According to r²SCAN, CsLiMoO4 (F-43m) has a volume of the unit cell (Z = 4) of 625.0 Å³ and a volume per atom of 22.32 Å³. According to r2SCAN+D3(BJ), diphosphorus trisulfide (Pnma) has a volume of the unit cell of 407.9 Å³ and a number of formula units Z of 4. At the LDA level, wurtzite aluminum antimonide shows a volume of the unit cell (4 atoms) of 113.4 Å³. According to r²SCAN, CaAsI (P21/m) has a volume of the unit cell of 366.4 Å³ and a number of formula units Z of 4. According to PET-OMat-S (machine-learned potential), PtSn4 (Ccce) has a volume of the unit cell (Z = 4) of 496.9 Å³ and a volume per atom of 24.85 Å³. At the r²SCAN level, Rh2Pd3Au4Hg2Cd8 (Cmmm) shows a volume of the unit cell of 685.9 Å³, a number of formula units Z of 2 and a volume per atom of 18.05 Å³. According to r²SCAN, Pd4AgAu3Zn2 (Amm2) has a volume of the unit cell of 310.2 Å³, a number of atoms in the cell of 20 and a volume per atom of 15.51 Å³. According to HSE06, RbBr3 (P-1) has a volume of the unit cell of 362.4 Å³ and a number of atoms in the cell of 8. At the HSE06+D3 level, CH7N7O4 (Pc) shows a volume of the unit cell (38 atoms) of 347.6 Å³. According to LDA+SOC, zinc-blende tin carbide has a volume of the unit cell (8 atoms) of 124.6 Å³. At the PBEsol level, Ge2HfN4 (Pm) shows a volume of the unit cell (Z = 2) of 193.4 Å³. At the r²SCAN level, cesium trivanadate (P21/m) shows a volume of the unit cell (24 atoms) of 353.3 Å³. At the r²SCAN level, V5N6 (P63/mcm) shows a volume of the unit cell (22 atoms) of 195.4 Å³. At the r²SCAN level, TaNbSb2 (Pmm2) shows a volume of the unit cell of 169.6 Å³, a number of formula units Z of 2 and a volume per atom of 21.19 Å³. According to r²SCAN, LaAg3Al2 (Cmcm) has a volume of the unit cell (24 atoms) of 496.8 Å³. According to PBE, Ga3Al2P2As3 (R3m) has a volume of the unit cell (hexagonal axes) of 675.0 Å³ and a number of formula units Z of 3. At the r²SCAN level, zinc-blende GaSb (F-43m) shows a volume of the unit cell of 230.6 Å³ and a number of atoms in the cell of 8. At the rMS-RPBEl level, Hf2Mg2C (R-3m) shows a volume of the unit cell (hexagonal axes, Z = 3) of 299.3 Å³. At the PET-OMat-S (machine-learned potential) level, NiCu2Sn2 (P-6m2) shows a volume of the unit cell (Z = 1) of 83.63 Å³ and a volume per atom of 16.73 Å³. At the PBEsol level, Al3In5P2Sb6 (Pm) shows a volume of the unit cell (16 atoms) of 479.5 Å³. According to HSE06, ZnGa2SiAs2P2 (Fmm2) has a volume of the unit cell (Z = 4) of 671.3 Å³. According to r2SCAN+rVV10, Sr2RhH5 (Pmn21) has a volume of the unit cell of 217.6 Å³, a number of atoms in the cell of 16 and a volume per atom of 13.60 Å³. At the r²SCAN level, Fe3Co (P-1) shows a volume of the unit cell of 91.76 Å³ and a number of formula units Z of 2. According to r²SCAN, Au2Bi (Fd-3m) has a volume of the unit cell of 517.0 Å³ and a number of atoms in the cell of 24.